DFT results

Within GGA-PBEsol, Hf2CN (space group P4/mmm) is found to have a DOS within ~0.4 eV of EF of 0.213 states/eV per atom, a polycrystalline shear modulus in the Voigt-Reuss-Hill approximation of 208.7 GPa, a VRH Young's modulus of 499.7 GPa, a Γ-point frequency of the computational cell's topmost phonon branch of 585.6 cm^-1, an energy relative to the composition-weighted average of HfC and HfN in their Fm3̄m forms of -63.33 meV/atom and a νH of 0.197.
Within AM05, the point defect Pd_Pt in NiPtSi₂Ti₂ (space group Pmn2₁) (1 in 4) (remark: doubtful: the average over energy may be far from the value at the Fermi level itself, and can even change the other way) is found to have a DOS within ~0.4 eV of EF of 0.499 states/eV per atom.
AlGaNP (space group Pmm2) was studied in GGA-PBEsol (remark: doubtful), where its DOS within ~0.4 eV of EF equals 0.054 states/eV per atom.
Within GGA-PBE, hcp Zn (space group P6₃/mmc) is found to have a DOS within ~0.4 eV of EF of 0.201 states/eV per atom.
Within GGA-PBEsol, C15 Zn₂Zr (space group Fd3̄m) is found to have a DOS within ~0.4 eV of EF of 0.952 states/eV per atom.
B₆Nb₂V (space group R3̄m) was studied in r²SCAN, where its DOS within ~0.4 eV of EF equals 0.388 states/eV per atom.
Within GGA-PBEsol, AlN₂Nb (space group P6̄) is found to have a DOS within ~0.4 eV of EF of 0.224 states/eV per atom.
V (space group Im-3m) was studied in DFT-LDA, where its DOS within ~0.4 eV of EF equals 1.562 states/eV per atom.